First-principles data

Li2 Pb1 S4 Si1 (space group I-42m, No. 121) was studied in r2SCAN shifted to the HSE06 gap + SOC, where its zero-frequency electronic refractive index equals 2.59, its high-frequency dielectric constant equals 6.69, its n at 589 nm equals 2.96, its birefringence in the long-wavelength limit equals 0.008, its 589 nm birefringence equals 0.087 and its threshold energy for direct absorption of 1 per micrometer equals 2.23 eV.
Ag2 Ga1 In1 Se2 Te2 (space group C2, No. 5) was studied in r2SCAN+rVV10, where its magnitude of e²qQ/h at the Ga site equals 1.53 MHz, its max. NQR freq. (Ga) equals 0.839 MHz, its principal EFG component Vzz at the Te site equals -25.3 ×10²¹ V/m², its asymmetry parameter of the electric field gradient at Te equals 0.90, its principal EFG component Vzz at the Se site equals -18.8 ×10²¹ V/m² and its asymmetry parameter of the electric field gradient at Se equals 0.62.
Within r2SCAN, the (101) facet of P4 Si1 Sn1 Zn2 (space group I-4, No. 82) (remark: may be polar) is found to have a surface energy σ of 1.06 J/m^2.
Within r2SCAN, Co5 Si1 (space group C2/m, No. 12) is found to have a plasma frequency of 5.40 eV, an rms electron group velocity at EF of 4.34 ×10⁵ m/s, a ρ·λ of 9.61 ×10⁻¹⁶ Ω m², a min. plasma freq. of 4.78 eV, a highest plasma frequency ωp in any direction of 5.92 eV and a figure of merit ρλ along the optimal transport axis of 6.74 ×10⁻¹⁶ Ω m².
A native tantalum interstitial in lithium tantalate (LiTaO3) (space group Pnma, No. 62) was studied in r2SCAN with HSE06 band edges (remark: From another starting structure this defect rearranged the whole cell, so a lower form exists, its energies are upper limits, and its levels may be wrong), where its E(2+/+) - E_VBM equals 3.42 eV and its E_CBM - E(2+/+) equals 0.82 eV.
Within LDA, a nanosheet of cadmium bromide (CdBr2) (two monolayers in the same orientation, bromine above bromine) is found to have a bilayer E_bind per unit area of 0.058 J/m^2.
Within r2SCAN, Ir5 Mg1 Zn6 (space group Immm, No. 71) is found to have a real dielectric function ε1(633 nm) of -5.0 and an ε2 at 633 nm of 23.
Within r2SCAN+U, K1 Mg4 Mn6 O15 (space group Im-3m, No. 229) is found to have a 11 component of the elastic stiffness tensor in Voigt notation of 220 GPa, a 12 component of the elastic stiffness tensor in Voigt notation of 79.3 GPa and a 44 component of the elastic stiffness tensor in Voigt notation of 88.2 GPa.
Cu1 V5 (space group Cmmm, No. 65) was studied in MACE-MPA-0 (machine-learned potential), where its lowest optical-branch frequency at the BZ center (negative for an imaginary mode) equals 103.6 1/cm.
Ge2 Li1 Sm1 (space group Pnma, No. 62) was studied in r2SCAN, where its principal EFG component Vzz at the Li site equals -0.02 ×10²¹ V/m².
zinc cobaltite (ZnCo2O4) (space group Fd-3m, No. 227) was studied in r2SCAN, where its G-modulus equals 92 GPa and its Young's modulus equals 243 GPa.
Ca2 N4 Sn1 Zr1 (space group P2/m, No. 10) was studied in r2SCAN, where its 46 component of the elastic stiffness tensor in Voigt notation equals -4.9 GPa.
Ca2 S6 Sr1 U1 (space group R3, No. 146) was studied in r2SCAN+rVV10, where its ΔE_hull equals 115 meV per atom, its atomisation energy per atom equals 5.02 eV/atom, its ρ_calc equals 3.76 g/cm³ and its formation energy with SOC equals -1.954 eV/atom.
Within r2SCAN+U, CuMn2O3 (space group Cm) is found to have a ΔHf of -1.63 eV/atom.
Within PBEsol, LaPd2Al3 (space group P6/mmm) is found to have a B0 of 115 GPa.
Al1 Cu1 Ru1 Zn1 (space group Pmmm, No. 47) was studied in r2SCAN (remark: metallic, and in good metals electrons carry most of the heat), where its K/G equals 2.09, its longitudinal elastic wave velocity (vl) equals 5.92 km/s, its transverse elastic wave velocity vt equals 3.20 km/s, its Debye velocity equals 3.58 km/s, its characteristic Debye temperature Θ equals 453 K and its lower limit of lattice thermal conductivity equals 1.2 W/(m·K).